When Cs3KAu2H6 (space group P-3m1) is calculated with r²SCAN+SOC, the valence spin splitting is 0.00 meV, the valence spin splitting coefficient α is 0.00 eV Å, the conduction spin splitting is 0.00 meV and the conduction spin splitting coefficient α is 0.00 eV Å. We ran r²SCAN on Eu₃Ga₄Ge₆ (space group C2/m) and found that its elastic constant (C44) is 52.0 GPa, its elastic constant (C55) is 43.9 GPa, its elastic constant (C66) is 54.5 GPa, its elastic constant (C15) is -2.9 GPa, its elastic constant (C25) is -3.1 GPa and its elastic constant (C35) is -1.3 GPa. When La₂Y₂Mg (space group C2/m) is calculated with r²SCAN, the plasma frequency is 2.87 eV, the rms Fermi velocity is 3.22 ×10⁵ m/s, the resistivity times mean free path is 20.2 ×10⁻¹⁶ Ω m², the lowest plasma frequency is 2.52 eV, the highest plasma frequency is 3.23 eV and the resistivity times mean free path along best axis is 16.5 ×10⁻¹⁶ Ω m². We ran r²SCAN+rVV10 on tetragonal Pb₂ZrTiO₆ (100) [perovskite (110)] grown on orthorhombic BiInO₃ (100) and found that its shortest distance across is 1.97 Å. When Nb₂BSb (space group P6₃/mmc) is calculated with r²SCAN, the resistivity times mean free path along worst axis is 31.1 ×10⁻¹⁶ Ω m². When the (010) surface of RbLi₆(BO₃)₂F (space group Pnma) (RbF termination above Li, from the bulk band edges) is calculated with HSE, the surface ionization energy is 5.74 eV. When the (101) surface of Fe3Pd2 (space group I4/mmm) is calculated with r²SCAN, the surface energy is 2.01 J/m2. When Na₅Bi(P₂O₇)₂ (space group P1̄) is calculated with r²SCAN shifted to the HSE06 gap+SOC, the onset of direct absorption at 1 per μm is 5.17 eV, the theoretical onset above band gap is 0.02 eV, the onset of direct absorption at 10 per μm is 5.31 eV, the direct absorption at 589 nm is 0.00 per μm and the efficiency of an ideal solar cell 0.5 μm thick by direct absorption is 0.0 %. We ran r²SCAN+U+rVV10 and HSE06 on MnH₁₀C₈O₁₂ (space group P1̄) (remark: has imaginary modes) and found that its electronic permittivity is 2.85, its refractive index is 1.69, its birefringence is 0.406, its reflectance below the gap is 0.065, its electronic polarisability is 26.0 Å³ per formula unit and its highest polar longitudinal frequency is 3517 cm-1. When the Si (111)–V₃Si interface, with Te segregated at the interface is calculated with r²SCAN with HSE06 band edges (remark: this method failed its lab check), the electron barrier is 0.21 eV and the hole barrier is 0.91 eV. We ran r²SCAN on MoPd3 (space group I4/mmm) and found that its permittivity at 633 nm (ε1) is 10 and its permittivity at 633 nm (ε2) is 39. When Mg3HfTi2Ag6 (space group Cmmm) (+1% uniaxial strain along [100]) is calculated with r²SCAN, the longest distance from Mg to its first shell of neighbours is 3.104 Å and the mean transverse strain is -0.356 %.